r²SCAN run on BNTi₂ (Cmcm), (001) face, BNTi2 termination above BNTi2 finished: E_vac − EF = 3.41 eV
HSE06 run on Ag₂Al₂Ga₄Mg₃ (P3̄m1), (101̄0) face, 7.6 Å film finished: E_vac − EF = 4.24 eV
r²SCAN run on Cu₃Ir (R3̄m), (011̄5) face finished: E_vac − EF = 4.96 eV
r²SCAN run on D019 InTi₃, (202̄1) face finished: E_vac − EF = 4.14 eV
r²SCAN run on N₂TaY (Pnma), (111) face, N termination above Y, Ta, N, YTa and 4 N finished: E_vac − EF = 3.16 eV
r²SCAN run on Ag₃F₁₂Sb (P1̄), (11̄0) face, F termination above F and F finished: E_vac − EF = 8.23 eV
r2SCAN+rVV10 run on BaLa₅Te₈ (I4̄), (100) face, a half-occupied layer of Te termination above BaLa finished: E_vac − EF = 2.83 eV
r²SCAN run on NbTi (Cmmm), (110) face finished: E_vac − EF = 3.99 eV
PBEsol run on Mg₅Zr₄, slab cut parallel to the (101) plane, about 8 Å thick ({103} on the underlying tetragonal axes) finished: E_vac − EF = 3.67 eV
SCAN+rVV10 run on Ga₂Ni₃Sc (P6₃/mmc), (101̄0) face, 10.5 Å film finished: E_vac − EF = 4.60 eV
r²SCAN run on TeZr (P6̄m2), (101̄0) face, Te termination above Zr finished: E_vac − EF = 4.49 eV
TM run on C₅Ta₂Zr₃ (C2/m), (100) face, 4.7 Å film finished: E_vac − EF = 4.73 eV
r²SCAN run on Al₄GeIr (I4₁/amd), (101) face, a half-occupied layer of Al termination above Ge finished: E_vac − EF = 4.39 eV